[PBEsol+DMFT at 600 K with a fixed double counting, paramagnetic] AlMn6Ti4Ge in #166: paramagnet's gap by DMFT = 0.0 eV, mass enhancement by DMFT = 2.20, electronic heat capacity coefficient γ by DMFT, per formula unit = 74.3 mJ/(mol K²), largest instantaneous local moment along one axis by DMFT = 2.36 μB, paramagnet's largest lasting local moment along one axis by DMFT = 1.10 μB
[PBEsol+DMFT at 600 K with a fixed double counting, paramagnetic] La2CoTiAsN3 in P4/nmm, double counting: fixed, bands: pbesol, kelvin: 600: paramagnet's gap by DMFT = 0.0 eV, mass enhancement by DMFT = 1.56, electronic heat capacity coefficient γ by DMFT, per formula unit = 11.6 mJ/(mol K²), paramagnet's largest lasting local moment along one axis by DMFT = 0.33 μB, largest instantaneous local moment along one axis by DMFT = 1.45 μB
[PBEsol+DMFT at 600 K with J = 0.74 eV, paramagnetic] Cr2TiNb16VO14 in P4/mmm, j: 0.74, double counting: following, bands: pbesol, kelvin: 600: paramagnet's gap by DMFT = 0.0 eV, mass enhancement by DMFT = 1.54, electronic heat capacity coefficient γ by DMFT, per formula unit = 100.6 mJ/(mol K²), paramagnet's largest lasting local moment along one axis by DMFT = 1.40 μB, largest instantaneous local moment along one axis by DMFT = 2.53 μB
[r2SCAN+DMFT at 600 K with a fixed double counting, paramagnetic] CuNi2Li6N3 in #148, double counting: fixed, bands: r2scan, kelvin: 600: paramagnet's gap by DMFT = 0.0 eV, paramagnet's largest lasting local moment along one axis by DMFT = 0.45 μB
[r2SCAN+DMFT at 600 K with U = 9 eV, paramagnetic] VCaO2 in #166, u: 9.0, double counting: following, bands: r2scan, kelvin: 600: paramagnet's gap by DMFT = 4.5 eV, paramagnet's largest lasting local moment along one axis by DMFT = 2.93 μB, largest instantaneous local moment along one axis by DMFT = 2.99 μB
[r2SCAN+DMFT at 600 K with a fixed double counting, paramagnetic] NiCa2Si in #38, double counting: fixed, bands: r2scan, kelvin: 600: paramagnet's gap by DMFT = 0.0 eV, mass enhancement by DMFT = 1.08, lasting local moment by DMFT = 0.04 μB, instantaneous local moment by DMFT = 0.856 μB
[PBEsol+DMFT at 600 K with a fixed double counting, paramagnetic] FeNbB in #189: paramagnet's gap by DMFT = 0.0 eV, mass enhancement by DMFT = 1.65, electronic heat capacity coefficient γ by DMFT, per formula unit = 7.1 mJ/(mol K²), instantaneous local moment by DMFT = 1.804 μB, lasting local moment by DMFT = 0.51 μB
[r2SCAN+DMFT at 600 K with a fixed double counting, paramagnetic] ReCoB in Pnma, double counting: fixed, bands: r2scan, kelvin: 600: paramagnet's gap by DMFT = 0.0 eV, mass enhancement by DMFT = 1.16, electronic heat capacity coefficient γ by DMFT, per formula unit = 4.7 mJ/(mol K²), paramagnet's largest lasting local moment along one axis by DMFT = 0.09 μB, largest instantaneous local moment along one axis by DMFT = 1.39 μB
[r2SCAN+DMFT at 600 K with a fixed double counting, paramagnetic] TiCN2 in #13, double counting: fixed, bands: r2scan, kelvin: 600: paramagnet's gap by DMFT = 0.0 eV, mass enhancement by DMFT = 1.43, electronic heat capacity coefficient γ by DMFT, per formula unit = 4.2 mJ/(mol K²), paramagnet's largest lasting local moment along one axis by DMFT = 0.30 μB, largest instantaneous local moment along one axis by DMFT = 1.58 μB
[r2SCAN+DMFT at 600 K with a fixed double counting, paramagnetic] TiCo8 in I4/mmm, double counting: fixed, bands: r2scan, kelvin: 600: paramagnet's gap by DMFT = 0.0 eV, paramagnet's largest lasting local moment along one axis by DMFT = 0.47 μB, largest instantaneous local moment along one axis by DMFT = 1.58 μB
[r2SCAN+DMFT at 600 K with a fixed double counting, paramagnetic] TaGe in #198: paramagnet's gap by DMFT = 0.0 eV, mass enhancement by DMFT = 1.05, electronic heat capacity coefficient γ by DMFT, per formula unit = 1.6 mJ/(mol K²), instantaneous local moment by DMFT = 1.661 μB, lasting local moment by DMFT = 0.00 μB
[PBEsol+DMFT at 600 K with a fixed double counting, paramagnetic] V4Pd5Cu in P4/m, double counting: fixed, bands: pbesol, kelvin: 600: paramagnet's gap by DMFT = 0.0 eV, mass enhancement by DMFT = 1.48, electronic heat capacity coefficient γ by DMFT, per formula unit = 40.0 mJ/(mol K²), paramagnet's largest lasting local moment along one axis by DMFT = 0.60 μB, largest instantaneous local moment along one axis by DMFT = 2.05 μB